First-principles data

YCuHf2N4 (Cmcm) | HSE06 | calculated band gap Eg 0.96 eV
YCrIrO6 (P-31c) | r²SCAN+U and HSE06 | wavenumber of the most intense infrared band 570 1/cm | integrated IR intensity (strongest peak) 3141 km/mol | total IR intensity 10169 km/mol | maximum polar-mode LO frequency ωLO 715 1/cm
TiNbB4 (P6/mmm) | r²SCAN | ε2^inter(3 eV) 13 | ε2^inter(5 eV) 9.3
BaTeF6 (Fdd2), F 1s core level | HSE06 | binding energy relative to the valence band maximum 680.38 eV
Pd8As2S (C2/m) | r²SCAN | average Bader charge of Pd 0.00 e | average Bader charge of As 0.20 e | average Bader charge of S -0.42 e
Sc6Zn2ON (Fm-3m) | r²SCAN | formation energy -1.32 eV/atom
YThFe2Rh2GeSi3 (P4mm), double counting: fixed, bands: pbesol, kelvin: 600 | PBEsol+DMFT at 600 K with a fixed double counting, paramagnetic | calculated paramagnetic-phase band gap from dynamical mean-field theory 0.0 eV | mass enhancement m*/m from DFT+DMFT 2.40 | Sommerfeld constant per formula unit calculated within DMFT 59.2 mJ/(mol K²) | maximum persistent local magnetic moment along one axis in the paramagnetic state (DMFT) 1.50 Bohr magnetons | largest equal-time local moment ⟨m_z²⟩^(1/2) from dynamical mean-field theory (DMFT) 2.19 Bohr magnetons
La3ZnAlS7 (P63), at 300 kelvin | r²SCAN | intragrain lattice thermal conductivity along a for a grain size of 100 nm 1.1 W/m-K | grain-interior phonon thermal conductivity parallel to b at 100 nm grain size 1.1 W/m-K | κL along c in a single 100 nm grain 1.7 W/m-K
HoCoGa (Pnma) | r²SCAN | Vzz(Co) 2.60 ×10²¹ V/m² | asymmetry parameter η of the Co EFG tensor 0.45 | Co quadrupolar coupling constant CQ (absolute value) 26.5 MHz | highest zero-field quadrupole resonance frequency of the Co nuclei 5.55 MHz | Vzz(Ga) 4.96 ×10²¹ V/m² | asymmetry parameter η of the Ga EFG tensor 0.20
SrCoNi2 (R-3m) | r²SCAN | Vzz(Sr) -10.6 ×10²¹ V/m² | asymmetry parameter η of the Sr EFG tensor 0.00 | Sr quadrupolar coupling constant CQ (absolute value) 77.9 MHz | highest zero-field quadrupole resonance frequency of the Sr nuclei 13.0 MHz | Vzz(Co) 4.43 ×10²¹ V/m² | asymmetry parameter η of the Co EFG tensor 0.00
HfZrIr2 (Amm2) | r²SCAN | magnetic moment 0.00 μB per atom
Pb(NH3)2Cl2 (C2/m) | r²SCAN | r2SCAN Eg w/o SOC 3.63 eV
W3Rh2SiC (Fd-3m) | r²SCAN | magnetic moment 0.00 μB per atom
BaYZn2Ge2 (P63/mmc) | r²SCAN | bare plasma frequency ωpl 2.85 eV | root-mean-square Fermi velocity 4.47 ×10⁵ m/s | product of electrical resistivity ρ and carrier mean free path λ 28.9 ×10⁻¹⁶ Ω m² | minimum plasma frequency 1.60 eV | ħω_p (max) 3.30 eV | ρλ along the most favorable axis 22.0 ×10⁻¹⁶ Ω m²
CaYNi (C2/m) | r²SCAN | 4d orbital population per Y atom (occupied states) 2.2 | occupied Y 4d band center relative to the Fermi level -1.50 eV | 3d orbital population per Ni atom (occupied states) 9.0 | occupied Ni 3d band center relative to the Fermi level -1.85 eV
CdGa4As4Se (R3m), at 600 K | r²SCAN | frequency at which the normalised accumulated lattice thermal conductivity for 100 nm crystallites reaches 50% 76 1/cm | frequency at which the normalised accumulated lattice thermal conductivity for 100 nm crystallites reaches 90% 142 1/cm
MgZnSe2 (I-42d), selenium on the zinc site (Se_{Zn}), in the growth limit that most favours this defect | r²SCAN+rVV10 with HSE06 band edges (remark: further charges may be stable) | ΔEf(q = +2) with the Fermi energy at the VBM 0.65 eV | ΔEf(q = +1) with the Fermi energy at the VBM 0.97 eV | ΔEf(q = 0) with the Fermi energy at the VBM 1.75 eV | ΔEf(q = -1) with the Fermi energy at the VBM 3.79 eV | ΔEf(q = -2) with the Fermi energy at the VBM 5.83 eV
chalcopyrite ZnGeP2, n-type carriers | HSE06 + SOC | thermoelectric power at 300 K and a carrier density of 1e+18 cm⁻³ -488 μV K⁻¹ | thermoelectric power at 300 K and a carrier density of 1e+19 cm⁻³ -293 μV K⁻¹ | thermoelectric power at 300 K and a carrier density of 1e+20 cm⁻³ -121 μV K⁻¹ | thermoelectric power at 300 K and a carrier density of 1e+21 cm⁻³ -58 μV K⁻¹
C3H8Cl4N2O2W (P21/c) | r²SCAN+rVV10 | mean Bader atomic volume of nitrogen 13.4 Å3 | mean Bader atomic volume of hydrogen 5.8 Å3 | mean Bader atomic volume of tungsten 10.3 Å3 | mean Bader atomic volume of carbon 7.4 Å3 | mean Bader atomic volume of oxygen 14.8 Å3 | mean Bader atomic volume of chlorine 30.3 Å3
RbAuBr3 (C2/m), electrons | r²SCAN + SOC (remark: The undoped crystal's own electrons and holes change the coefficient by 10 μV/K or more up to 10¹⁹ per cm³ at 600 K and up to 10¹⁹ at 900 K, and the second set's often at heavier doping and lower temperature too. Those values hang on the gap, and on giving electrons and holes the same relaxation time. r2SCAN usually makes a gap too narrow. HSE06 gives these bands a gap of 0.76 eV) | thermoelectric power at 600 K and a carrier density of 1e+18 cm⁻³ -225 μV K⁻¹ | thermoelectric power at 600 K and a carrier density of 1e+19 cm⁻³ -300 μV K⁻¹ | thermoelectric power at 600 K and a carrier density of 1e+20 cm⁻³ -122 μV K⁻¹ | thermoelectric power at 600 K and a carrier density of 1e+21 cm⁻³ -39 μV K⁻¹
BaPt3Ag2 (P6/mmm) | r²SCAN | N(EF) with SOC 0.33 per eV per atom
Fe4Rh5Pd2 (C2/m) | r²SCAN | resistivity–mean free path product along the worst axis 14.8 ×10⁻¹⁶ Ω m² | current spin polarisation P 62 %
Rb2CdSnO4 (I-4) | r²SCAN | mean Bader atomic volume of rubidium 25.4 Å3 | mean Bader atomic volume of cadmium 18.3 Å3 | mean Bader atomic volume of tin 14.1 Å3 | mean Bader atomic volume of oxygen 17.9 Å3
Na3Ba7Pd2 (Cmmm) | r²SCAN | cell volume per atom 51.5 Å3/atom
ScTeSe4 (C2/m) | r²SCAN+rVV10 | rigidity modulus 14.0 GPa | Young's modulus E 37.3 GPa | transverse contraction ratio 0.33 | crystallographic density Dx 5.23 g/cm³ | inverse volume compressibility 33.4 GPa | elastic anisotropy index Aᵁ 3.6
ScZrAu2Ga2 (P-6m2) | r²SCAN | N(EF) with SOC 0.59 per eV per atom
Ba2GdMoO6 (C2/m) | r²SCAN+U | incompressibility 140 GPa
t-ZrO2, copper dopant on a zirconium site (Cu_{Zr}) | r²SCAN with HSE06 band edges | (−2/−1) defect level above the top of the valence band 2.04 eV | (−2/−1) defect level below the bottom of the conduction band 3.66 eV | (−3/−2) defect level above the top of the valence band 3.76 eV | (−3/−2) defect level below the bottom of the conduction band 1.95 eV
MgAuZn2Se4 (I-42m) | r²SCAN | lowest optical phonon frequency at Γ (imaginary shown as negative) 34.87 1/cm
Ti9W4Co (P63/mmc) | r²SCAN | CIE L* 80 | CIE a* -1 | b* value 2 | CIELAB chroma C* 3
double perovskite NaLa2TaO6, biaxial ε∥ = -0.8%, (010) plane | r²SCAN+SOC | cell volume per atom 13.8 Å3/atom
OsO4 (C2/c) | r²SCAN+rVV10 shifted to the HSE06 gap | direct-transition absorption onset at α = 1 × 10⁴ cm⁻¹ 4.70 eV | calculated absorption edge offset above Eg 0.08 eV | direct-transition absorption onset at α = 10 × 10⁴ cm⁻¹ 4.78 eV | α at 589 nm (direct transitions only) 0.00 per μm | η_max of an ideal 0.5 μm thick solar cell (direct transitions only) 0.0 %